CdZnTeSe (space group R3m, No. 160) by HSE06+D3 => total magnetic moment per formula unit 0.00 μB